Simulation summary

We ran r²SCAN on Sc2CuAl3 in Pmm2 and found that its (ρλ)_max (worst transport axis) is 19.3 ×10⁻¹⁶ Ω m².

We ran r²SCAN on Sr₃Ga₃Ge₂TaO₁₄ in P321, no. 150 and found that its calculated smallest direct gap including spin–orbit coupling (SOC) is 4.33 eV.

When MgGa₂SiN₄ in I-42m, no. 121 is calculated with r2SCAN + spin-orbit coupling, the r2SCAN gap with SOC is 3.32 eV.

We ran HISS+SOC on W₅MoN₆ in P3m1, no. 156 and found that its calculated energy gap is 0.00 eV.

When NaNpP₂O₇ in C2, no. 5 is calculated with r²SCAN, the ΔE to next VB (same spin) is 0.01 eV.

We ran r²SCAN on ScRu₂In in P4/mmm, no. 123 and found that its shortest Ru–In bond length is 2.77 Å and its shortest Sc–Ru bond length is 2.77 Å.

When ScCoGa in P-62m, no. 189 is calculated with r²SCAN, the (ρλ)_max (worst transport axis) is 27.9 ×10⁻¹⁶ Ω m².

We ran GGA-PBEsol on LuRu₂RhB₂ in Cmmm, no. 65 and found that its bulk modulus B is 243 GPa.

When CsRbMg₂As₂ in P4mm, no. 99 is calculated with vdW-DF3-opt1, the softest optical mode frequency at q = 0 (negative if unstable) is 64.46 cm-1.

When Li₆MnSe₄ in P6₃mc, no. 186 is calculated with r²SCAN, the EFG V_zz (Mn) is 0.32 ×10²¹ V/m², the (V_xx − V_yy)/V_zz at the Mn site is 0.02, the size of the Mn NMR quadrupolar coupling C_Q is 2.56 MHz and the position of the highest-frequency peak in the manganese NQR spectrum is 0.769 MHz.

We ran GGA-PBEsol on In₂Te in R-3m, no. 166 (at 4 GPa) and found that its softest optical mode frequency at q = 0 (negative if unstable) is 54.36 cm-1.

We ran r²SCAN on Ag6ZnSb in P4/mmm and found that its Ag 4d electron count per atom (filled states) is 9.9, its silver 4d band centre (filled states only, Fermi level at zero) is -4.97 eV, its Zn 3d electron count per atom (filled states) is 10, its zinc 3d band centre (filled states only, Fermi level at zero) is -7.66 eV, its Sb 5s electron count per atom (filled states) is 1.8 and its antimony 5s band centre (filled states only, Fermi level at zero) is -9.48 eV.

We ran r²SCAN on SbNbO₄ in Cmc2₁, no. 36 (+1.6% biaxial strain in the (001) plane, other dimensions held) (remark: without LO-TO splitting) and found that its maximum zone-center phonon frequency (no LO-TO splitting) is 868 cm-1.

When Fe₂NiIr₅ in I4/mmm, no. 139 is calculated with r²SCAN, the mean atoms-in-molecules (AIM) charge on Fe is 0.87 e, the mean atoms-in-molecules (AIM) charge on Ni is 0.20 e and the mean atoms-in-molecules (AIM) charge on Ir is -0.39 e.

When the (10-11) surface of B6As in R-3m is calculated with r²SCAN, the surface energy γ is 2.23 J/m2.

We ran r2SCAN+rVV10 on (NH₄)₂Zn₂P₆O₁₈·8H₂O in P-1, no. 2 and found that its N 2p electron count per atom (filled states) is 4.2, its nitrogen 2p band centre (filled states only, valence band top at zero) is -6.70 eV, its H 1s electron count per atom (filled states) is 0.4, its hydrogen 1s band centre (filled states only, valence band top at zero) is -6.73 eV, its Zn 3d electron count per atom (filled states) is 10 and its zinc 3d band centre (filled states only, valence band top at zero) is -3.12 eV.

When CoInCrS3 in P21/m is calculated with r²SCAN, the net magnetic moment μ is 0.00 μ_B/atom.

When hole carriers in cubic inverse perovskite Ca₃GeO is calculated with r2SCAN + spin-orbit coupling (remark: The undoped crystal's own electrons and holes change the coefficient by 10 μV/K or more up to 10¹⁹ per cm³ at 600 K and up to 10¹⁹ at 900 K, and the second set's often at heavier doping and lower temperature too. Those values hang on the gap, and on giving electrons and holes the same relaxation time. r2SCAN usually makes a gap too narrow. HSE06 gives these bands a gap of 0.44 eV), the absolute Seebeck coefficient S(T = 300 K) at doping level N = 1e+18 cm⁻³ is 284 uV/K, the absolute Seebeck coefficient S(T = 300 K) at doping level N = 1e+19 cm⁻³ is 133 uV/K and the absolute Seebeck coefficient S(T = 300 K) at doping level N = 1e+20 cm⁻³ is 59 uV/K.

When SnI₂ in P6₃mc, no. 186 is calculated with r2SCAN+rVV10, the cell volume per atom is 40.7 Å^3/atom.

When GaAlN₂ in Pna2₁, no. 33 is calculated with HSE, the cell volume per atom is 10.9 Å^3/atom.

When MgCa3O4 in P-43m is calculated with GAM, the softest optical mode frequency at q = 0 (negative if unstable) is 187.5 cm-1.

When Ge₂S₃Se in Pm, no. 6 is calculated with LDA, the cell volume per atom is 19.3 Å^3/atom.

We ran r²SCAN on Ca₂ZnGe₃ in P6₃/mmc, no. 194 and found that its mean atoms-in-molecules (AIM) charge on Ca is 1.40 e, its mean atoms-in-molecules (AIM) charge on Zn is -0.13 e and its mean atoms-in-molecules (AIM) charge on Ge is -0.89 e.

When a (0001)-oriented surface of Sc₂Cu₁₇ in R-3m, no. 166 is calculated with r²SCAN, the surface energy γ is 1.54 J/m2.